At the DFT-r2SCAN level, Pt4Cu (No. 87) shows a volume of the unit cell of 146.3 Å³, a number of formula units Z of 2 and a volume per atom of 14.63 Å³.

According to DFT-r2SCAN, TaWNb2C4 (P3m1) has a volume of the unit cell of 89.96 Å³ and a number of formula units Z of 1.

According to DFT-r2SCAN, RbNaCeO3 (No. 11) has a volume of the unit cell of 220.8 Å³ and a number of formula units Z of 2.

At the PET-OMat-S (machine-learned potential) level, GeSi2C3 (No. 8) shows a volume of the unit cell (24 atoms) of 318.1 Å³.

According to rigid-ion Morse (force field), CoZn5O6 (No. 8) (remark: not the ground state) has a volume of the unit cell (24 atoms) of 280.4 Å³.

At the r²SCAN+rVV10 level, K2Sc6Te9 (P-62m) shows a volume of the unit cell (Z = 1) of 529.9 Å³.

According to DFT-r2SCAN, La2PdCu5 (Cmcm) has a volume of the unit cell (32 atoms) of 590.4 Å³ and a volume per atom of 18.45 Å³.

At the DFT (LDA) level, nickeline (NiAs) (P63/mmc) shows a volume of the unit cell of 54.00 Å³ and a number of atoms in the cell of 4.